DFT results

We ran HSE06+D3(BJ) on C₁₈H₁₀Te₄ (No. 2) and found that its unit cell volume (Z = 1) is 404.3 Å³ and its volume per atom is 12.64 Å³. We ran DFT (PBE) on InAlP₆O₁₈ (No. 1) and found that its cell volume V is 338.2 Å³ and its number of formula units Z is 1. We ran OFR2 on Ge₂SnS₂Te (No. 156) and found that its volume of the conventional unit cell is 141.8 Å³, its number of formula units Z is 1 and its volume per atom is 23.64 Å³. We ran DFT (PBEsol) on CdMg₃ (No. 194) and found that its cell volume (8 atoms) is 168.9 Å³ and its volume per atom is 21.12 Å³. When Al₆P₂AsSb₃ (No. 156) is calculated with r2SCAN+D3(BJ), the unit cell volume (Z = 1) is 298.1 Å³. We ran r2SCAN meta-GGA on Bi₂TeO₆ (No. 41) and found that its cell volume V is 485.0 Å³ and its number of formula units Z is 4. We ran rVV10 on L21 GaNbNi₂ and found that its volume of the conventional unit cell (Z = 4) is 218.6 Å³. When ZnCdSSe (No. 156) is calculated with PBE+D3(BJ), the volume of the unit cell is 97.02 Å³, the number of formula units Z is 1 and the volume per atom is 24.26 Å³. When B6N5P (P-62m) is calculated with rev-vdW-DF2, the unit-cell volume (12 atoms) is 120.1 Å³. When rutile MnF2 (P42/mnm) is calculated with SevenNet-l3i5 (machine-learned potential), the cell volume (6 atoms) is 82.74 Å³. When Li3Nb2BiO9 (P-3m1) is calculated with HSE06 hybrid DFT, the unit cell volume (Z = 1) is 188.4 Å³. When Ni₄PSe₂ (No. 164) is calculated with r2SCAN+rVV10, the volume of the conventional unit cell (Z = 1) is 107.0 Å³. When Pa₂Se₄I (No. 46) is calculated with r2SCAN+rVV10, the volume of the unit cell is 822.4 Å³ and the number of atoms in the cell is 28. When Pt₂WMo (No. 12) is calculated with DFT (PBEsol), the cell volume V is 239.4 Å³ and the number of formula units Z is 4. When Co₅Fe₄Ge₃ (No. 119) is calculated with r2SCAN meta-GGA, the conventional cell volume is 276.0 Å³ and the number of atoms in the cell is 24. When Ag₅Pt₄ (No. 139) is calculated with r2SCAN meta-GGA, the cell volume V (18 atoms) is 292.1 Å³.